Computed values

Crystal, Symmetry, Functional, Result
V6Mo5Pd, Immm, r²SCAN, states at the Fermi level per eV per atom of its element (V 3d) 0.50; states at the Fermi level per eV per atom of its element (Mo 4d) 0.38; states at the Fermi level per eV per atom of its element (Pd 4d) 0.26
SnZr7, Fm-3m, r²SCAN, states at the Fermi level per eV per atom of its element (Zr 4d) 1.29; states at the Fermi level per eV per atom of its element (Sn 5s) 0.012; states at the Fermi level per eV per atom of its element (Sn 5p) 0.18
Ba2Cu6GaPt, R-3m, r²SCAN, states at the Fermi level per eV per atom of its element (Ba 5d) 0.57; states at the Fermi level per eV per atom of its element (Pt 5d) 0.29; states at the Fermi level per eV per atom of its element (Cu 3d) 0.085; states at the Fermi level per eV per atom of its element (Ga 4s) 0.057; states at the Fermi level per eV per atom of its element (Ga 4p) 0.33
Hf6MnP2, P-62m, r²SCAN, states at the Fermi level per eV per atom of its element (Hf 5d) 0.60; states at the Fermi level per eV per atom of its element (Mn 3d) 0.55; states at the Fermi level per eV per atom of its element (P 3p) 0.055
Ag3RhSr4, Pmm2, r²SCAN, states at the Fermi level per eV per atom of its element (Sr 4d) 0.51; states at the Fermi level per eV per atom of its element (Rh 4d) 0.48; states at the Fermi level per eV per atom of its element (Ag 4d) 0.028
Fe4P2Sc, P4_2/mnm, r²SCAN, states at the Fermi level per eV per atom of its element (Sc 3d) 0.34; states at the Fermi level per eV per atom of its element (Fe 3d) 0.82; states at the Fermi level per eV per atom of its element (P 3p) 0.23
MgRh2Zn2Ga2, R-3m, r²SCAN, states at the Fermi level per eV per atom of its element (Rh 4d) 0.65; states at the Fermi level per eV per atom of its element (Zn 3d) 0.009; states at the Fermi level per eV per atom of its element (Ga 4s) 0.061; states at the Fermi level per eV per atom of its element (Ga 4p) 0.55
AlGa3Zn3, R-3, r²SCAN, states at the Fermi level per eV per atom of its element (Zn 3d) 0.012; states at the Fermi level per eV per atom of its element (Ga 4s) 0.13; states at the Fermi level per eV per atom of its element (Ga 4p) 0.27; states at the Fermi level per eV per atom of its element (Al 3p) 0.28
NbRuTaV, F-43m, r²SCAN, states at the Fermi level per eV per atom of its element (Ta 5d) 0.31; states at the Fermi level per eV per atom of its element (Nb 4d) 0.33; states at the Fermi level per eV per atom of its element (V 3d) 0.75; states at the Fermi level per eV per atom of its element (Ru 4d) 0.21
Na4LiPa3S8, R-3m, r²SCAN, states at the Fermi level per eV per atom of its element (Pa 6d) 0.60; states at the Fermi level per eV per atom of its element (Pa 5f) 1.27; states at the Fermi level per eV per atom of its element (S 3p) 0.053
NbTi2Y, P4/mmm, r²SCAN, states at the Fermi level per eV per atom of its element (Y 4d) 1.00; states at the Fermi level per eV per atom of its element (Ti 3d) 1.24; states at the Fermi level per eV per atom of its element (Nb 4d) 0.51
Al3FeGe2Hf3, P-62m, r²SCAN, states at the Fermi level per eV per atom of its element (Hf 5d) 0.88; states at the Fermi level per eV per atom of its element (Fe 3d) 0.99; states at the Fermi level per eV per atom of its element (Al 3p) 0.17; states at the Fermi level per eV per atom of its element (Ge 4s) 0.011; states at the Fermi level per eV per atom of its element (Ge 4p) 0.090
HfSe, I4_1md, r²SCAN, states at the Fermi level per eV per atom of its element (Hf 5d) 0.022; states at the Fermi level per eV per atom of its element (Se 4p) 0.001
Ge3Rh4SbY2, P-4m2, r²SCAN, states at the Fermi level per eV per atom of its element (Y 4d) 0.57; states at the Fermi level per eV per atom of its element (Rh 4d) 0.35; states at the Fermi level per eV per atom of its element (Ge 4s) 0.050; states at the Fermi level per eV per atom of its element (Ge 4p) 0.27; states at the Fermi level per eV per atom of its element (Sb 5s) 0.055; states at the Fermi level per eV per atom of its element (Sb 5p) 0.18
HfV2Mo, Immm, r²SCAN, states at the Fermi level per eV per atom of its element (Hf 5d) 0.52; states at the Fermi level per eV per atom of its element (V 3d) 1.27; states at the Fermi level per eV per atom of its element (Mo 4d) 0.48
B2 ErZn, Pm-3m, r²SCAN, states at the Fermi level per eV per atom of its element (Er 5d) 1.31; states at the Fermi level per eV per atom of its element (Zn 3d) 0.024
Sb3Zr5, P6_3/mcm, r²SCAN, states at the Fermi level per eV per atom of its element (Zr 4d) 0.97; states at the Fermi level per eV per atom of its element (Sb 5s) 0.009; states at the Fermi level per eV per atom of its element (Sb 5p) 0.086
AuHf2Mn, P4/mmm, r²SCAN, states at the Fermi level per eV per atom of its element (Hf 5d) 0.58; states at the Fermi level per eV per atom of its element (Mn 3d) 0.52; states at the Fermi level per eV per atom of its element (Au 5d) 0.098
InO4Pd2, I4_1/a, r²SCAN, states at the Fermi level per eV per atom of its element (Pd 4d) 0.40; states at the Fermi level per eV per atom of its element (In 5s) 0.001; states at the Fermi level per eV per atom of its element (In 5p) 0.012; states at the Fermi level per eV per atom of its element (O 2p) 0.10
Sb2Sc6Se3Sn, C2/m, r²SCAN, states at the Fermi level per eV per atom of its element (Sc 3d) 0.60; states at the Fermi level per eV per atom of its element (Sn 5s) 0.003; states at the Fermi level per eV per atom of its element (Sn 5p) 0.15; states at the Fermi level per eV per atom of its element (Sb 5s) 0.003; states at the Fermi level per eV per atom of its element (Sb 5p) 0.090; states at the Fermi level per eV per atom of its element (Se 4p) 0.051
Ir2Mo2Ni5, P-1, r²SCAN, states at the Fermi level per eV per atom of its element (Mo 4d) 0.77; states at the Fermi level per eV per atom of its element (Ni 3d) 0.80; states at the Fermi level per eV per atom of its element (Ir 5d) 0.71
As2Pt2SrY, P6_3/mmc, r²SCAN, states at the Fermi level per eV per atom of its element (Sr 4d) 0.13; states at the Fermi level per eV per atom of its element (Y 4d) 0.28; states at the Fermi level per eV per atom of its element (Pt 5d) 0.28; states at the Fermi level per eV per atom of its element (As 4s) 0.020; states at the Fermi level per eV per atom of its element (As 4p) 0.33
La2ScIr4Ga3, P-4m2, r²SCAN, states at the Fermi level per eV per atom of its element (La 5d) 0.61; states at the Fermi level per eV per atom of its element (La 4f) 0.073; states at the Fermi level per eV per atom of its element (Sc 3d) 0.73; states at the Fermi level per eV per atom of its element (Ir 5d) 0.34; states at the Fermi level per eV per atom of its element (Ga 4s) 0.059; states at the Fermi level per eV per atom of its element (Ga 4p) 0.37
AgLaSi3Sr, Fmmm, r²SCAN, states at the Fermi level per eV per atom of its element (Sr 4d) 0.70; states at the Fermi level per eV per atom of its element (La 5d) 0.97; states at the Fermi level per eV per atom of its element (La 4f) 0.089; states at the Fermi level per eV per atom of its element (Ag 4d) 0.049; states at the Fermi level per eV per atom of its element (Si 3p) 0.20
B2Nb2Ru5Ta, P4/mbm, r²SCAN, states at the Fermi level per eV per atom of its element (Ta 5d) 0.073; states at the Fermi level per eV per atom of its element (Nb 4d) 0.43; states at the Fermi level per eV per atom of its element (Ru 4d) 0.16; states at the Fermi level per eV per atom of its element (B 2p) 0.038
Cu3GaS4, I-42m, r²SCAN, states at the Fermi level per eV per atom of its element (Cu 3d) 0.82; states at the Fermi level per eV per atom of its element (Ga 4s) 0.013; states at the Fermi level per eV per atom of its element (Ga 4p) 0.055; states at the Fermi level per eV per atom of its element (S 3p) 0.78
Pd3CuAl, Cmcm, r²SCAN, states at the Fermi level per eV per atom of its element (Pd 4d) 0.19; states at the Fermi level per eV per atom of its element (Cu 3d) 0.12; states at the Fermi level per eV per atom of its element (Al 3p) 0.30
La4SiTe3, P2/c, r2SCAN+rVV10, states at the Fermi level per eV per atom of its element (La 5d) 0.66; states at the Fermi level per eV per atom of its element (La 4f) 0.097; states at the Fermi level per eV per atom of its element (Si 3p) 0.10; states at the Fermi level per eV per atom of its element (Te 5s) 0.002; states at the Fermi level per eV per atom of its element (Te 5p) 0.056
AlGeW6, Pm-3, r²SCAN, states at the Fermi level per eV per atom of its element (W 5d) 0.52; states at the Fermi level per eV per atom of its element (Al 3p) 0.11; states at the Fermi level per eV per atom of its element (Ge 4s) 0.014; states at the Fermi level per eV per atom of its element (Ge 4p) 0.10
Mg2Au3Ga2, C2/m, r²SCAN, states at the Fermi level per eV per atom of its element (Au 5d) 0.059; states at the Fermi level per eV per atom of its element (Ga 4s) 0.089; states at the Fermi level per eV per atom of its element (Ga 4p) 0.38
BiLa4S2Te, Imma, r2SCAN+rVV10, states at the Fermi level per eV per atom of its element (S 3p) 0.041
MgNa2O4Rh, P2/m, r²SCAN, states at the Fermi level per eV per atom of its element (Rh 4d) 1.74; states at the Fermi level per eV per atom of its element (O 2p) 0.37